* V2MoSiO6 (P1): r2SCAN+U and HSE06 highest electromechanical coupling k² in the thickness-shear mode 4.6 %, largest thin-film piezoelectric coefficient e_31,f 1.01 C m⁻², largest piezoelectric energy harvesting (PEH) figure of merit 9.1 GPa
* BaGe2As2 (P4_2mc): r2SCAN+rVV10 and r2SCAN highest electromechanical coupling k² in the thickness-shear mode 0.0 %, largest thin-film piezoelectric coefficient e_31,f 0.05 C m⁻², largest piezoelectric energy harvesting (PEH) figure of merit 0.02 GPa
* indium(III) sulfide (In2S3) (Imm2): r2SCAN+rVV10 and r2SCAN highest electromechanical coupling k² in the thickness-shear mode 8.6 %, largest thin-film piezoelectric coefficient e_31,f 0.34 C m⁻², largest piezoelectric energy harvesting (PEH) figure of merit 1.6 GPa
* CsHgBr3 (P3_121): r2SCAN+rVV10 and r2SCAN highest electromechanical coupling k² in the thickness-shear mode 1.2 %, largest thin-film piezoelectric coefficient e_31,f 0.13 C m⁻², largest piezoelectric energy harvesting (PEH) figure of merit 0.14 GPa
* CaSb2F12 (C2): r2SCAN+rVV10 and r2SCAN highest electromechanical coupling k² in the thickness-shear mode 3.5 %, largest thin-film piezoelectric coefficient e_31,f 0.17 C m⁻², largest piezoelectric energy harvesting (PEH) figure of merit 0.79 GPa
* wurtzite ZnS (P63mc): DFT (r2SCAN) highest electromechanical coupling k² in the thickness-shear mode 0.6 %, largest thin-film piezoelectric coefficient e_31,f 0.20 C m⁻², largest piezoelectric energy harvesting (PEH) figure of merit 0.5 GPa
* AgCu2TaS4 (P-42m): DFT (r2SCAN) highest electromechanical coupling k² in the thickness-shear mode 0.6 %, largest thin-film piezoelectric coefficient e_31,f 0.11 C m⁻², largest piezoelectric energy harvesting (PEH) figure of merit 0.26 GPa
* lithium arsenate (Li3AsO4) (Pmn2_1): DFT (r2SCAN) highest electromechanical coupling k² in the thickness-shear mode 8.0 %, largest thin-film piezoelectric coefficient e_31,f 0.55 C m⁻², largest piezoelectric energy harvesting (PEH) figure of merit 5.4 GPa